Formula; Symmetry; Theory; ε(0)
Rb2Na3LiH6; C2, monoclinic; PBEsol; 11
Ho5Re2O12; C2/m; PBEsol+U; 17